Computed values

Q: What does DFT-r2SCAN give for LaScHfO5 (Fdd2)?
A: The calculated density is 6.79 g/cc, the signed distance to the hull of all other phases (positive above) is 45 meV per atom and the cohesive energy per atom is 7.37 eV/atom.

Q: What does r2SCAN+rVV10 give for tantalum hafnium oxide glass (Ta0.88Hf0.12O2.44) (remark: a learned potential made the glass)?
A: The mass density (ρ) is 7.610 g/cc, the Young's modulus of elasticity is 96.859 GPa, the average cation CN is 5.672, the bond length averaged over all bonds is 1.972 Å and the formation energy is -3.093 eV/atom.

Q: What does DFT-r2SCAN give for monoclinic AuSn11O24 (gold tin oxide) (P2/m, monoclinic)?
A: The calculated density is 7.19 g/cc, the signed distance to the hull of all other phases (positive above) is 41 meV per atom and the cohesive energy per atom is 4.67 eV/atom.

Task: estimate the DFT-PBEsol result for RbKAgAs (P21/m).
Answer: calculated density 4.185 g/cc, average nearest-neighbour interatomic distance 2.983 Å, a 6.328 Å, b-axis lattice constant 6.033 Å, cell length c 6.599 Å and lattice parameter β (conventional cell) 104.5 degrees

Task: estimate the r2SCAN+rVV10 result for orthorhombic Ga2SnGeSe6 (Fdd2, orthorhombic).
Answer: calculated density 4.92 g/cc, signed distance to the hull of all other phases (positive above) 45 meV per atom and cohesive energy per atom 3.47 eV/atom

Q: What does DFT-r2SCAN give for KNa3Al4Si4O16 (P63)?
A: The calculated density is 2.69 g/cc.
Measurements on it find a density of 2.6 g/cm³ (nepheline).

Task: estimate the r2SCAN+U result for norrishite (KLiMn2Si4O12).
Answer: calculated density 3.24 g/cc and signed distance to the hull of all other phases (positive above) -17 meV per atom
Experiment gives it a density of 3.26 g/cm³ (norrishite, printed as specific gravity).

Task: estimate the r2SCAN+U result for orthorhombic TlCuVO4 (thallium copper vanadium oxide) (Pna2_1, orthorhombic).
Answer: calculated density 5.67 g/cc and signed distance to the hull of all other phases (positive above) 46 meV per atom

Q: What does DFT-r2SCAN give for hexagonal Mn2AlGe2 (manganese aluminum germanide) (P6_3/mmc, hexagonal)?
A: The calculated density is 6.07 g/cc, the signed distance to the hull of all other phases (positive above) is 227 meV per atom, the cohesive energy per atom is 3.53 eV/atom and the DOS at EF is 0.52 per eV per atom.

Q: What does DFT-r2SCAN give for hexagonal IrPtBe4 intermetallic (P6_222, hexagonal)?
A: The calculated density is 11.44 g/cc, the cohesive energy per atom is 5.27 eV/atom and the DOS at EF is 0.22 per eV per atom.

Q: What does a learned potential give for SiYScON glass (31.5 at.% Si, 5 at.% Y, 1.9 at.% Sc, 38.2 at.% O and 23.4 at.% N)?
A: The mass density (ρ) is 3.053 g/cc, the atom density is 78.128 atoms/nm³ and the average cation coordination is 4.388.

Q: What does r2SCAN+U give for tetragonal CuNi4O5 (copper nickel oxide) (I4/m, tetragonal)?
A: The calculated density is 6.81 g/cc and the signed distance to the hull of all other phases (positive above) is 50 meV per atom.